r2SCAN+rVV10 predicts that Th2C [R-3m] has a cell volume (hexagonal axes, Z = 3) of 221.5 Å³ and a volume per atom of 24.61 Å³.
PBE gives Ir2RuW [Pmm2] a cell volume (Z = 1) of 58.20 Å³ and a volume per atom of 14.55 Å³.
PET-OMat-S (machine-learned potential) predicts that Al4NiPtAgCo [Pmmm] has a cell volume (8 atoms) of 109.2 Å³.
r²SCAN gives TiMg3N3 [P6_3/mmc] a cell volume of 161.6 Å³ and a number of formula units Z of 2.
r2SCAN+D3(BJ) gives InSbSe [Cm] a cell volume (12 atoms) of 403.7 Å³ and a volume per atom of 33.64 Å³.
SevenNet-0+D3(BJ) (machine-learned potential) predicts that NaNbS3 [R-3] has a cell volume (hexagonal axes) of 661.1 Å³, a number of formula units Z of 6 and a volume per atom of 22.04 Å³.
PET-OMAD-S (machine-learned potential) predicts that zinc silicon nitride [R3m] has a cell volume (hexagonal axes, Z = 3) of 125.6 Å³.
PBE predicts that Ti2SiGe [C2/m] has a cell volume of 123.7 Å³ and a number of atoms in the cell of 8.
MACE-MPA-0 (machine-learned potential) predicts that ZnCa3O4 [Imm2] has a cell volume of 250.9 Å³, a number of formula units Z of 2 and a volume per atom of 15.68 Å³.
MEAM (force field) predicts that Ni5Pt [Cmmm] has a cell volume (Z = 2) of 139.4 Å³.
rev-vdW-DF2 gives Sn3HfS4Se2Te2 [Cm] a cell volume (24 atoms) of 636.0 Å³.
r²SCAN predicts that LuGa3 [Pm-3m] has a cell volume of 72.11 Å³ and a number of atoms in the cell of 4.